Y2Ag in Pnma | r2SCAN meta-GGA | shortest Y–Ag distance: 2.90 Å
orthorhombic Cu4Ti in #62 | r2SCAN meta-GGA | shortest Cu–Cu bond length: 2.47 Å | shortest Ti–Cu distance: 2.55 Å
SiF4 in I-43m | r²SCAN+rVV10 | shortest Si–F distance: 1.56 Å
NiCuAuIn in F-43m | r2SCAN meta-GGA | shortest Cu–Au distance: 2.68 Å | shortest Ni–Au distance: 2.68 Å | shortest Ni–In distance: 2.68 Å
orthorhombic Al5Pt2La in #71 | r2SCAN meta-GGA | shortest Pt–Al distance: 2.38 Å | shortest La–Pt distance: 3.32 Å
tetragonal GaPdSc2 in #123 | r2SCAN meta-GGA | shortest Sc–Pd distance: 2.85 Å | shortest Sc–Ga distance: 2.90 Å
trigonal AlWV in #156 | r2SCAN meta-GGA | shortest V–W distance: 2.61 Å | shortest V–Al distance: 2.68 Å
tetragonal CuZrMg2 in #139 | r2SCAN meta-GGA | shortest Zr–Cu distance: 2.70 Å | shortest Mg–Cu distance: 2.77 Å | shortest Mg–Mg bond length: 3.14 Å
hexagonal Mn3Mg2O8 in #186 | r²SCAN+U | shortest Mn–O distance: 1.86 Å | shortest Mg–O distance: 1.92 Å
orthorhombic AgVO3·H2O in #62 | r²SCAN+rVV10 | shortest O–H distance: 0.98 Å | shortest V–O distance: 1.63 Å | shortest Ag–O distance: 2.19 Å
V6RuRh5 in P2/m | r2SCAN meta-GGA | shortest V–V bond length: 2.50 Å | shortest V–Ru distance: 2.55 Å | shortest V–Rh distance: 2.56 Å
rhombohedral Pm6TeO12 in #148 | r2SCAN meta-GGA | shortest Te–O distance: 1.96 Å | shortest Pm–O distance: 2.28 Å
orthorhombic FeCu4BiPbS6 in #26 | r2SCAN meta-GGA | shortest Fe–S distance: 2.26 Å | shortest Cu–S distance: 2.27 Å | shortest Bi–S distance: 2.60 Å | shortest Pb–S distance: 3.01 Å
monoclinic AuCuF6 in #14 | r²SCAN+U | shortest Cu–F distance: 1.85 Å | shortest Au–F distance: 1.94 Å
monoclinic Co2FeMgC in #12 | r2SCAN meta-GGA | shortest Co–C distance: 1.92 Å | shortest Fe–C distance: 1.92 Å | shortest Mg–Co distance: 2.66 Å
monoclinic KFr5H6 in #12 | r²SCAN+rVV10 | shortest K–H distance: 2.92 Å | shortest Fr–H distance: 3.13 Å